* ZnSnSbP (Cc): r2SCAN+rVV10 46 component of the elastic stiffness tensor in Voigt notation -0.6 GPa